With DFT-PBEsol, we obtain for Al4Co3Ru (P4/mmm, no. 123) a unit cell volume (8 atoms) of 94.25 Å³.
Calculations on Ir3PuB2 (P6/mmm, no. 191) with DFT-r2SCAN yield a unit cell volume (6 atoms) of 80.81 Å³ and a volume per atom of 13.47 Å³.
With r2SCAN+rVV10, we obtain for Rb2PrCl5 (Pnma) a unit cell volume of 938.2 Å³, a number of atoms in the cell of 32 and a volume per atom of 29.32 Å³.
Calculations on EuIn2Ge2 (P4mm) with DFT-PBEsol yield a unit cell volume of 140.2 Å³ and a number of formula units Z of 1.
With DFT-PBEsol, we obtain for In3CdZn2P3Se3 (Cm, no. 8) a unit cell volume of 597.1 Å³ and a number of atoms in the cell of 24.
Calculations on SnCdAg2S4 (Pm, no. 6) with GAM yield a unit cell volume of 216.4 Å³ and a number of atoms in the cell of 8.
Calculations on Pd2CuIn (P-6m2) with DFT-PBEsol yield a unit cell volume (4 atoms) of 69.78 Å³.
With optB88-vdW, we obtain for SnSbO4 (I-4m2, no. 119) a unit cell volume (Z = 2) of 186.8 Å³ and a volume per atom of 15.57 Å³.